Crystal & Symmetry & System & Theory & Remark & Result & measured \\
\hline
K$_{2}$NaZn$_{2}$H$_{5}$C$_{4}$O$_{14}$ & #14 & - & r2SCAN+rVV10 & - & magnitude of e²qQ/h at the Na site 4.83 MHz; maximum sodium nuclear quadrupole resonance (NQR) frequency 2.54 MHz; EFG tensor eigenvalue V$_{zz}$ for Zn 1.70 ×10²¹ V/m²; η$_{Q}$(Zn) 0.77; magnitude of e²qQ/h at the Zn site 5.03 MHz; maximum zinc nuclear quadrupole resonance (NQR) frequency 1.38 MHz & - \\
Zr$_{5}$Ge$_{3}$ & #193 & - & r2SCAN & - & volumetric expansion from zero-point vibrations relative to the static lattice 0.31 % of volume; average atomic volume at room temperature 20.01 Å^3/atom; density ρ at room temperature 6.99 g/cm³; static bulk modulus 128 GPa; 0 K bulk modulus 126 GPa; 300 K bulk modulus 124 GPa & density 7.29 g/cm³ (Mn5Si3 type, x-ray density) \\
InTiNbO$_{6}$ & #163 & - & r2SCAN & - & EFG tensor eigenvalue V$_{zz}$ for In 0.142 ×10²¹ V/m²; η$_{Q}$(In) 0.00; magnitude of e²qQ/h at the In site 2.64 MHz; maximum indium nuclear quadrupole resonance (NQR) frequency 0.441 MHz; EFG tensor eigenvalue V$_{zz}$ for Ti 1.21 ×10²¹ V/m²; η$_{Q}$(Ti) 0.00 & - \\
Li$_{4}$CrRhO$_{6}$ & #1 & - & r2SCAN+U & - & m*$_{DOS}$ (electrons) 9.4 m₀; electron effective density of states (Nc) at room temperature 7.2e+20 cm⁻³; splitting between the lowest CB and the next like-spin CB 0.05 eV; m$_{h}$* 5.7 m₀; density of states effective mass of holes 6.0 m₀; effective valence band density of states (300 K) 3.7e+20 cm⁻³ & - \\
alpha-LiAlH4 & P21/c & - & the RPA on two polymorphs (on r2SCAN's orbitals) & - & random-phase approximation (RPA) energy referenced to the alternative crystal structure 11 meV atom⁻¹ & - \\
PtPBr$_{2}$ & #8 & - & r2SCAN+rVV10 & - & layer-to-layer distance in the crystal 8.01 Å; shortest distance between atoms in adjacent layers 3.66 Å & - \\
NaH$_{2}$I & #59 & - & r2SCAN & doubtful: two programs disagree under PBEsol & lowest zone-center optical phonon frequency (negative if imaginary) -98.79 cm^-1 & - \\
Fm-3m PbS(110) on Fd-3m Ca2Ta2O7(110) & - & - & r2SCAN+rVV10 with HSE06 band edges & - & valence band discontinuity ΔE$_{v}$ (positive if higher in PbS) 2.69 eV; conduction band discontinuity ΔE$_{c}$ (positive if higher in PbS) -0.579 eV & - \\
BaCaSe$_{2}$ & #194 & - & r2SCAN+rVV10 & - & mean net atomic charge of Ba from Bader analysis 1.40 e; mean net atomic charge of Ca from Bader analysis 1.51 e; mean net atomic charge of Se from Bader analysis -1.46 e & - \\
perovskite-type TbRh3B & - & - & r2SCAN & - & Tb 5d electron count per atom (filled states) 2.0; occupied Tb 5d band center relative to the Fermi level -2.67 eV; Rh 4d electron count per atom (filled states) 8.3; occupied Rh 4d band center relative to the Fermi level -2.55 eV; B 2p electron count per atom (filled states) 2.4; occupied B 2p band center relative to the Fermi level -4.34 eV & - \\
SrAgScTe$_{3}$ & #12 & - & r2SCAN + SOC & - & spin splitting of the valence band 0.00 meV; k-linear spin-splitting coefficient of the valence band 0.00 eV Å; spin-orbit-induced spin splitting in the conduction band 0.00 meV; spin-splitting coefficient α for conduction electrons 0.00 eV Å & - \\
FeNbTe$_{4}$ & #31 & - & r2SCAN+rVV10 & - & electronic density of states N(E$_{F}$) with SO coupling 0.30 per eV per atom & - \\
BaCaPtO$_{3}$ & #12 & - & PBEsol & doubtful & static dielectric constant ε$_{0}$ 18.5 & - \\
Rb$_{2}$NaFeF$_{6}$ & #225 & (111) slab & r2SCAN+U & - & γ$_{surf}$ 0.51 J m-2 & - \\
LiBaClF$_{2}$ & #63 & - & r2SCAN & - & Ba 5p electron count per atom (filled states) 5.9; occupied Ba 5p band centre relative to the VBM -9.35 eV; Cl 3p electron count per atom (filled states) 5.8; occupied Cl 3p band centre relative to the VBM -0.60 eV; F 2p electron count per atom (filled states) 5.8; occupied F 2p band centre relative to the VBM -2.05 eV & - \\
HfTaZrSi$_{6}$ & #3 & - & PBEsol & - & bulk elastic modulus 162 GPa & - \\
ScNi2Ir & P4/mmm & - & r2SCAN & - & N(E$_{F}$) 0.72 per eV per atom & - \\
Gd$_{2}$O$_{2}$IBr & #99 & - & r2SCAN+rVV10 & - & avg. Bader vol. (Gd) 15.8 Å³; avg. Bader vol. (O) 12.4 Å³; avg. Bader vol. (I) 42.5 Å³; avg. Bader vol. (Br) 35.0 Å³ & - \\
CoVWN$_{4}$ & #156 & - & r2SCAN & - & mass density 9.31 g/cm³; decomposition energy (negative if stable) 99 meV atom⁻¹; cohesive energy 5.71 eV/atom & - \\
orthorhombic GdTiO$_{3}$ & - & (100) slab, 5.6 Å thick & PBEsol+DMFT & - & highest long-lived on-site d-electron moment in the paramagnetic (PM) phase 0.798 μB; max. d-shell μ$_{inst}$ 1.341 μB & - \\
Nb$_{4}$VNi$_{4}$P$_{4}$ & #87 & - & r2SCAN & - & EFG tensor eigenvalue V$_{zz}$ for P 1.94 ×10²¹ V/m²; η$_{Q}$(P) 0.45 & - \\
ZrTa$_{2}$B$_{6}$ & #191 & - & r2SCAN & - & worst-axis resistivity scaling figure of merit ρ$_{0}$ × λ 8.25 ×10⁻¹⁶ Ω m² & - \\
Mn$_{2}$GeSe$_{4}$ & #62 & - & r2SCAN & without LO-TO splitting & top zone-centre optical mode 296 cm^-1 & - \\
Mg$_{2}$Ag$_{2}$Au & #12 & - & r2SCAN & - & Ag 4d electron count per atom (filled states) 9.9; occupied Ag 4d band center relative to the Fermi level -5.17 eV; Au 5d electron count per atom (filled states) 9.8; occupied Au 5d band center relative to the Fermi level -4.92 eV & - \\
Sc$_{2}$ZrRu$_{3}$Ge$_{3}$ & #38 & - & r2SCAN & - & EFG tensor eigenvalue V$_{zz}$ for Sc -1.08 ×10²¹ V/m²; η$_{Q}$(Sc) 0.48; magnitude of e²qQ/h at the Sc site 5.77 MHz; maximum scandium nuclear quadrupole resonance (NQR) frequency 1.21 MHz; EFG tensor eigenvalue V$_{zz}$ for Zr -2.30 ×10²¹ V/m²; η$_{Q}$(Zr) 0.33 & - \\
PdSi$_{3}$P$_{2}$ & #1 & - & HSE06 + SOC & - & Seebeck coefficient S of the undoped material in its most conductive direction at room temperature -224 μV K⁻¹; Seebeck coefficient S of the undoped material in its most conductive direction at 600 K -188 μV K⁻¹; Seebeck coefficient S of the undoped material in its most conductive direction at 900 K -178 μV K⁻¹; thermopower S at room temperature (undoped, direction of second-highest electrical conductivity) -80 μV K⁻¹; thermopower S at 600 K (undoped, direction of second-highest electrical conductivity) 49 μV K⁻¹ & - \\
Fe$_{8}$Ni & #139 & - & r2SCAN & - & L* 79; a* 1; CIELAB b* 3; colour coordinate C* (CIELAB) 3 & - \\
CaSF & #64 & - & r2SCAN & without LO-TO splitting & top zone-centre optical mode 510 cm^-1 & - \\
BaYO2 & R-3m & - & r2SCAN+rVV10 & - & mass density 6.43 g/cm³; cohesive energy 6.17 eV/atom; N(E$_{F}$) 0.278 per eV per atom & - \\
BaAg$_{4}$Te$_{3}$ & #123 & (100) slab, terminated by half a plane of Ag$_{2}$Te$_{2}$, with BaAg$_{2}$Te beneath, from the bulk band edges & HSE06 & - & CBM depth below vacuum 4.45 eV & - \\
L-Mg$_{2}$NF & - & interstitial magnesium (Mg$_\text{i}$), under the most favorable growth conditions for the defect & r2SCAN with HSE06 band edges & further charges may be stable & formation energy E$_{f}$ of the defect with charge +2 for a Fermi level at the top of the valence band -0.21 eV; formation energy E$_{f}$ of the defect with charge +1 for a Fermi level at the top of the valence band 3.20 eV; formation energy E$_{f}$ of the defect with charge 0 for a Fermi level at the top of the valence band 6.43 eV & - \\
La$_{6}$MgSn$_{2}$S$_{14}$ & #143 & - & r2SCAN & signs depend on the cell's orientation & linear electrooptic coefficient r33 (electronic only) -0.47 pm/V; linear electrooptic coefficient r13 (electronic only) 0.43 pm/V; linear electrooptic coefficient r51 (electronic only) 0.43 pm/V; linear electrooptic coefficient r41 (electronic only) 0.00 pm/V; linear electrooptic coefficient r22 (electronic only) -0.03 pm/V; linear electrooptic coefficient r11 (electronic only) 0.02 pm/V & - \\